Simulation summary

Crystal & Space group & Method & Remark & Total spin moment [μB/formula unit] \\
\hline
MoS$_{8}$Ti$_{2}$V & P3m1, No. 156 & PBE+D3(BJ) & another spin order may be lower & 0.79 \\
Ce$_{2}$O$_{2}$Se & P-3m1, No. 164 & r2SCAN & doubtful: the cell isn't fully relaxed; other calculations of this phase find no net moment & 2.0 \\
CrMn$_{3}$Nb$_{2}$Ni$_{6}$ & C2/m, No. 12 & PBEsol & doubtful; another spin order may be lower & 4.36 \\
B$_{6}$Ba$_{4}$Be$_{2}$Cl$_{2}$INaO$_{18}$Zr$_{2}$ & P4$_{2}$nm, No. 102 & r2SCAN & - & 0.00 \\
Li$_{2}$MoSi$_{4}$Ti & P4/mmm, No. 123 & r2SCAN & - & 0.00 \\
FeMnPdPt & I-4m2, No. 119 & PBEsol & not the ground state & 7.32 \\
HoInMg & P-62m, No. 189 & r2SCAN+rVV10 & 4f moments left out & 0.00 \\
LaGaO3 & P4/mbm & r2SCAN & - & 0.00 \\
NaNbO$_{6}$W & R3, No. 146 & r2SCAN & - & 0.00 \\
Si3AsP2Cl3 & P31m & r2SCAN+rVV10 & - & 0.00 \\
Cu2Si2As3P & C2 & r2SCAN & - & 0.00 \\
Nb5C2 & C2/c & r2SCAN & - & 0.00 \\
Ca$_{5}$Ga$_{2}$Ge & I4/mcm, No. 140 & r2SCAN & - & 0.6 \\
Ba$_{2}$LaO$_{6}$Ru & P-1, No. 2 & MS-B86bl & not the ground state & 3.0 \\
NaSb$_{2}$V & P-6m2, No. 187 & PBEsol & - & 0.00 \\
tetragonal Ba-Hg-Cd-Zn compound BaHg2CdZn & P4/nmm & r2SCAN & - & 0.00 \\
Zr$_{2}$CH$_{2}$ & P-3m1, No. 164 & PBE & - & 0.00 \\
AgF$_{4}$Rh & P2$_{1}$/c, No. 14 & r2SCAN & - & 0.00 \\
FeHgPt$_{2}$ & P4/mmm, No. 123 & PBE & other calculations of this phase find no net moment & 3.63 \\
HfMnPb$_{2}$Si$_{2}$ & C2/m, No. 12 & SCAN & another spin order may be lower & 3.76 \\
C$_{3}$MoTi$_{2}$ & Pnma, No. 62 & r2SCAN & - & 0.00 \\
Zr2BS & P63/mmc & PBE & - & 0.00 \\
Cu3SbSe3 & R-3 & r2SCAN & - & 0.00 \\
Al$_{2}$Co$_{4}$Ge$_{2}$Sr & P4/mmm, No. 123 & r2SCAN & - & 0.00 \\